First-principles data

crystal & space group & system & functional & remark & result \\
\hline
Hg2ZnO3 & Pc & - & r²SCAN+rVV10 & - & density 9.82 g/cm³; energy above competing phases 20 meV/atom; cohesive energy 2.79 eV/atom \\
BaMgSbF & P4/nmm & - & DFT-HSE06 & - & calculated band gap 1.75 eV \\
Cs₂CaGeCl₆ & Fm3̄m & - & r²SCAN+rVV10 & - & volume 30.1 Å³/atom \\
Na₄Ag₃PbF₁₂ & Im3̄ & - & DFT-HSE06 & - & calculated least direct gap 3.64 eV; calculated band gap with spin-orbit coupling 3.03 eV \\
Be₂Zn₅S₇ & R3m & biaxially strained by +2% in the (0001) plane & r²SCAN+rVV10 & - & hole mass (harmonic mean over directions) 0.579 m_e; energy relative to the unstrained cell 7.411 meV/atom; mean in-plane stress, positive in tension 3.217 GPa \\
Ti2AlN & P63/mmc & -1.6% uniaxial strain along [0001] & PET-OMat-S (machine-learned potential) & - & energy relative to the unstrained cell 2.631 meV/atom; uniaxial stress, positive in tension -3.937 GPa \\
BaAgAsS₄ & I4̄ & - & r²SCAN+rVV10 & has imaginary modes & most imaginary phonon frequency -54 cm-1; highest phonon frequency 422 cm-1; highest longitudinal phonon frequency at gamma 420 cm-1 \\
GdVO4 & I41/amd & - & optB86b-vdW & - & elastic constant C33 296 GPa; elastic constant C44 42.7 GPa; elastic constant C66 13.3 GPa \\